First-principles data

Calculations on Ca3GeO5 in P-43m with MACE-MPA-0 (machine-learned potential) yield a conventional cell volume (9 atoms) of 133.4 Å³.
With PET-OMAD-S (machine-learned potential), we obtain for Ta2CN in P3m1 a conventional cell volume of 53.39 Å³ and a number of formula units Z of 1.
With GFN1-xTB (tight binding), we obtain for zinc-blende beryllium selenide in F-43m a conventional cell volume of 136.1 Å³ and a number of atoms in the cell of 8.
Calculations on MgMn2Au2Sn in Imm2 with r2SCAN+rVV10 (remark: not the ground state) yield a conventional cell volume of 224.8 Å³ and a number of formula units Z of 2.